DFT results

Crystal, Space group, Method, Remark, Maximum spin polarization of the current over all directions [%], Maximum altermagnetic spin splitting [eV], Mean altermagnetic spin-splitting energy ⟨ΔE⟩ [eV]
iron silicide (Fe4Si), No. 87, r2SCAN, not an altermagnet, 0.00, 0.00, 0.000
erbium iron cobalt phosphide (Er2Fe6Co6P7), No. 174, r2SCAN, not an altermagnet, 0.00, 0.00, 0.000